DFT (r2SCAN) predicts that Ru2AgSn4 in R-3m has a unit cell volume (hexagonal axes, Z = 3) of 448.9 Å³.
hybrid DFT (HSE06) gives Ti₂Si in I4/mcm a unit cell volume (Z = 4) of 183.1 Å³.
DFT (r2SCAN) predicts that Nb2VN3 in Immm (remark: doubtful) has a unit cell volume (12 atoms) of 123.2 Å³ and a volume per atom of 10.27 Å³.
PET-OMAD-S (machine-learned potential) predicts that Li2TaNbO6 in R3 has a unit cell volume (hexagonal axes) of 315.0 Å³ and a number of formula units Z of 3.
DFT (r2SCAN) predicts that B2 PdCu in Pm3̄m has a unit cell volume of 26.46 Å³ and a number of atoms in the cell of 2.
hybrid DFT (HSE06) gives Y4PbPTe2 in Imma a unit cell volume of 898.0 Å³, a number of atoms in the cell of 32 and a volume per atom of 28.06 Å³.
DFT (PBEsol) gives In5Ga3Sb8 in R3m a unit cell volume (hexagonal axes) of 1553 Å³ and a number of formula units Z of 3.
DFT (r2SCAN) gives cesium lead fluoride (CsPbF₃) in R3c a unit cell volume (hexagonal axes, Z = 6) of 661.0 Å³.
SevenNet-l3i5 (machine-learned potential) predicts that TaNb₂P₃ in I4/mmm (remark: doubtful: it relaxed to a cell whose proportions differ from the given one's by over 8%) has a unit cell volume of 201.1 Å³, a number of formula units Z of 2 and a volume per atom of 16.76 Å³.
r2SCAN+rVV10 predicts that K₂La₃Co₈Ge₈ in I4/mmm has a unit cell volume of 779.5 Å³ and a number of atoms in the cell of 42.
TPSS gives Al₃PAs₂ in I4̄m2 a unit cell volume of 268.2 Å³ and a number of atoms in the cell of 12.
DFT (r2SCAN) gives CsCdTlCl₆ in P312 a unit cell volume (Z = 1) of 314.5 Å³.